{"compound": "Sr2GeO4", "space_group": "Ama2", "method": "SevenNet-l3i5 (machine-learned potential)", "heat of formation [eV atom⁻¹]": -2.48}
{"compound": "Ba2Sn", "space_group": "Pnma", "method": "r2SCAN shifted to the HSE06 gap", "long-wavelength refractive index": 4.01, "optical dielectric constant": 16.1, "refractive index at 589 nm": 3.08, "long-wavelength birefringence": 0.047, "birefringence at 589 nm": 0.259, "photon energy hν at the 1 per micron onset of direct absorption [eV]": 0.42}
{"compound": "SrCaO2", "space_group": "R-3m", "system": "no spin", "method": "r2SCAN+rVV10", "elastic shear modulus [GPa]": 69.5, "Young's modulus E [GPa]": 171}
{"compound": "wurtzite ZnTe", "space_group": "P63mc", "method": "AMSET without the carriers' screening of phonons (r2SCAN's bands fitted to HSE06's, with spin-orbit coupling)", "Seebeck coefficient calculated with AMSET at 600 K and an electron concentration of 10¹⁹ cm⁻³ [μV/K]": -147, "intrinsic electron–polar-phonon scattering rate at 600 K [per ps]": 46.7}
{"compound": "SrAu2", "space_group": "Imma", "method": "PBEsol with spin–orbit coupling", "highest phonon energy ħω_max [meV]": 18}
{"compound": "MnRhPt2", "space_group": "P4/mmm", "method": "r²SCAN", "unscreened plasma energy of the conduction electrons [eV]": 5.09, "minimum Drude plasma frequency over polarization directions [eV]": 4.46, "negative of the ratio of the real to the imaginary part of the permittivity at 633 nm": 0.31, "absorptance averaged over the solar spectrum in the opaque limit [%]": 29, "VLT (10 nm film) [%]": 16, "width of the hyperbolic region [eV]": 0.00}
{"compound": "KZnPO4", "space_group": "Pna2_1", "method": "r²SCAN", "refractive index for light polarized along the a axis": 1.558, "refractive index nb (E ∥ b)": 1.583, "index of refraction for c-polarized light": 1.594}
{"compound": "Na2CdNiF6", "space_group": "P2_1/c", "method": "r2SCAN+U", "DOS effective mass md* of the conduction band [m₀]": 0.54, "effective density of states in the conduction band at 300 K [cm^-3]": 1e+19, "CB1–CB2 separation within the CBM spin channel [eV]": 0.85, "hole mass [m₀]": 2.0, "hole DOS effective mass [m₀]": 3.5, "NV (300 K) [cm^-3]": 1.6e+20}
{"compound": "CaCuO2", "space_group": "P4/mmm", "system": "+2% biaxial strain in the (100) plane", "method": "HSE", "lowest Γ-point phonon frequency excluding acoustic modes (imaginary reported as negative) [cm^-1]": 127.2}
{"compound": "cubic BAs", "system": "-1% biaxial strain in the (110) plane", "method": "r²SCAN", "density [g/cc]": 5.283, "nearest-neighbor distance averaged over all atoms [angstrom]": 2.055, "d_min(As–first shell) [angstrom]": 2.055, "first-shell As bond distance (max.) [angstrom]": 2.067, "lattice strain perpendicular to the (110) planes [%]": 0.286, "measured": "unstrained BAs (zincblende, F-43m): density = 5.22 g/cm³ (300 K)"}
{"compound": "ZrTe2", "space_group": "R-3m", "system": "-2.4% uniaxial strain along [11-20]", "method": "r2SCAN+D3(BJ)", "volume per atom [Å3/atom]": 31.5}
{"compound": "F-43m BN(110)/R-3m YOF(0001) heterointerface", "method": "r2SCAN+rVV10 with HSE06 band edges", "band offset VBM(BN) − VBM(YOF) [eV]": 1.04, "band offset CBM(BN) − CBM(YOF) [eV]": 0.17}